DFT results

1. Sr3In2F12 (P4/mbm): r2SCAN r2SCAN gap without SOC 5.72 eV
2. Ga4InSb5 (R3m, No. 160): r2SCAN r2SCAN gap without SOC 0.13 eV
3. Sn2Cs3GeBr9 (P-3m1, No. 164): r2SCAN r2SCAN gap without SOC 0.50 eV
4. C12H12Cl3N2Sb (P-1): r2SCAN r2SCAN gap without SOC 2.88 eV
5. InSbS (Cm, No. 8): r2SCAN r2SCAN gap without SOC 0.99 eV
6. V4Sr7Te12O41 (P-1, No. 2): r2SCAN r2SCAN gap without SOC 3.01 eV
7. C14H11IN2S (P-1, No. 2): r2SCAN r2SCAN gap without SOC 2.72 eV
8. Bi2Na5K (P3m1, No. 156): r2SCAN r2SCAN gap without SOC 0.28 eV
9. Hg3MgCl8 (R-3m, No. 166): r2SCAN r2SCAN gap without SOC 2.59 eV
10. RbTl2YCl6 (R3): r2SCAN r2SCAN gap without SOC 4.73 eV
11. HfRb2O3 (Cmcm, No. 63): r2SCAN r2SCAN gap without SOC 4.22 eV
12. Al2AgTe3Br (Cm, No. 8): r2SCAN r2SCAN gap without SOC 1.72 eV
13. Ag2BaS2 (P-3m1, No. 164): r2SCAN r2SCAN gap without SOC 1.38 eV
14. Al2SeSCl2 (Cm, No. 8): r2SCAN r2SCAN gap without SOC 4.04 eV
15. Nb2K3S11 (C2/c, No. 15): r2SCAN r2SCAN gap without SOC 1.67 eV